DFT results

Y2CrVO8 (space group F222, No. 22) was studied in r2SCAN+U, where its bulk over shear modulus equals 2.68, its longitudinal sound speed equals 6.95 km/s, its transverse sound speed equals 3.47 km/s, its mean sound speed equals 3.89 km/s, its Debye temperature equals 490 K and its minimum lattice thermal conductivity equals 1.4 W/(m K).
Within r2SCAN+rVV10, C6H6N2O4 (space group Pc, No. 7) is found to have a bulk over shear modulus of 2.29, a longitudinal sound speed of 4.12 km/s, a transverse sound speed of 2.16 km/s, a mean sound speed of 2.42 km/s, a Debye temperature of 349 K and a minimum lattice thermal conductivity of 1.1 W/(m K).
Within r2SCAN+rVV10, double perovskite Cs2KScCl6 is found to have a bulk over shear modulus of 2.08, a longitudinal sound speed of 3.56 km/s, a transverse sound speed of 1.93 km/s, a mean sound speed of 2.15 km/s, a Debye temperature of 203 K and a minimum lattice thermal conductivity of 0.41 W/(m K).
Within r2SCAN+rVV10, AgGaIBr3 (space group P1, No. 1) is found to have a bulk over shear modulus of 2.73, a longitudinal sound speed of 2.04 km/s, a transverse sound speed of 1.01 km/s, a mean sound speed of 1.14 km/s, a Debye temperature of 106 K and a minimum lattice thermal conductivity of 0.22 W/(m K).
Sc4SbN3 (space group P6_3/mmc, No. 194) was studied in r2SCAN (remark: metallic, and in good metals electrons carry most of the heat), where its bulk over shear modulus equals 1.58, its longitudinal sound speed equals 7.44 km/s, its transverse sound speed equals 4.36 km/s, its mean sound speed equals 4.83 km/s, its Debye temperature equals 597 K and its minimum lattice thermal conductivity equals 1.5 W/(m K).
HfZr2Si2 (space group P4/mbm, No. 127) was studied in r2SCAN (remark: metallic, and in good metals electrons carry most of the heat), where its bulk over shear modulus equals 1.42, its longitudinal sound speed equals 6.06 km/s, its transverse sound speed equals 3.65 km/s, its mean sound speed equals 4.04 km/s, its Debye temperature equals 455 K and its minimum lattice thermal conductivity equals 1.1 W/(m K).
Within r2SCAN, Y5Sn11 (space group Immm, No. 71) (remark: metallic, and in good metals electrons carry most of the heat) is found to have a bulk over shear modulus of 1.78, a longitudinal sound speed of 3.99 km/s, a transverse sound speed of 2.26 km/s, a mean sound speed of 2.51 km/s, a Debye temperature of 252 K and a minimum lattice thermal conductivity of 0.54 W/(m K).
Within r2SCAN, La2Sc3In4 (space group P2_1/c, No. 14) (remark: metallic, and in good metals electrons carry most of the heat) is found to have a bulk over shear modulus of 1.90, a longitudinal sound speed of 4.19 km/s, a transverse sound speed of 2.33 km/s, a mean sound speed of 2.59 km/s, a Debye temperature of 256 K and a minimum lattice thermal conductivity of 0.54 W/(m K).